First-principles data

With r2SCAN shifted to the HSE06 gap, we obtain for La5Y11O24 in #1 a refractive index at long wavelengths of 1.91, an electronic permittivity of 3.65, a refractive index at 589 nm of 1.94, a birefringence at long wavelengths of 0.005, a birefringence at 589 nm of 0.006 and a Abbe number of 41.
In the lab, Ga0.8In0.2As (alloy, F-43m) shows a band gap of 1.13 eV (film, 300 K, direct; epitaxial single crystal on (100) GaAs, n = 1e17-1e18 cm-3, electroreflectance). With HSE06, we obtain for InGa4As5 in #82 (at the lattice parameters of InGa4P5) a computed smallest direct gap of 2.019 eV.
Calculations on the (110) face of MgAl2SiN4 in #121 (MgSiN2 termination above N, from the bulk band edges) with HSE06 yield a surface electron affinity of 1.78 eV.
With r²SCAN, we obtain for the (111) surface of B2 CoGa in Pm-3m (ending in Ga over Co and, on the other side, ending in Co over Ga) a mean surface energy of 2.00 J/m² and a mean tensile surface stress averaged over directions of 1.8 N/m.
Calculations on the PrPt2(111) [Fd-3m]/TaO2(100) [P4_2/mnm] interface with r2SCAN+rVV10 yield a work of separation of 2.45 J/m², a shortest distance across of 2.33 Å and a contact potential of -0.834 eV.
Calculations on TaRuNiCu in P-1 with PBEsol yield a computed band gap of 0.00 eV.
Calculations on antisite C on the N sublattice (C_N) in Al5C3N in #186 with r2SCAN with HSE06 band edges yield a transition level above valence band (0/-1) of 0.16 eV and a transition level below conduction band (0/-1) of 1.47 eV.
With r²SCAN, we obtain for Y4Mg3Ag10 in #64 a shear modulus of 28.6 GPa, a Young's modulus of 76.4 GPa, a Poisson ratio of 0.34, a density of 7.14 g/cm³, a hydrostatic bulk modulus of 77.9 GPa and a universal anisotropy index of 0.21.
With r²SCAN, we obtain for Sc2CrSi2 in #12 a net magnetic moment of 0.00 μB/atom.
Calculations on substitutional Pd on the Ni site (Pd_Ni) in Na2NiH4 in #139 (on 1 of 9 sublattice sites) with r2SCAN+rVV10 yield a substitution energy of -0.25 eV.
With PBEsol, we obtain for a nanosheet of gallium sesquisulfide an electron affinity of 4.67 eV.
With r2SCAN+U shifted to the HSE06 gap, we obtain for YMnW2O8 in #1 a refractive index at long wavelengths of 2.24, an electronic permittivity of 5.03, a refractive index at 589 nm of 2.32, a birefringence at long wavelengths of 0.122, a birefringence at 589 nm of 0.346 and an onset of direct absorption at 1 per μm of 1.76 eV.
With r2SCAN+D3(BJ), we obtain for Ga3AlPAs3 in #25 (under uniaxial strain of +0.75% in the [010] direction) a mean electronic relative permittivity of 10.16 and a long-wavelength refractive index (mean over directions) of 3.188.
Calculations on BaCuCr2O8 in P-1 with r2SCAN+U yield a site moments (Cu) of 0.73 μB.
Calculations on Y2V4Fe3C3 in C2/c with r²SCAN yield a net magnetic moment of 0.40 μB/atom.
Calculations on Hf4InGaN2 in #187 with PET-OMat-S (machine-learned potential) yield an elastic constant C44 of 96.91 GPa, a Poisson's ratio (Hill average) of 0.256, a longitudinal speed of sound in a polycrystal of 4.702 km/s, a transverse speed of sound in a polycrystal of 2.694 km/s and an elastic Debye temperature of 351.7 K.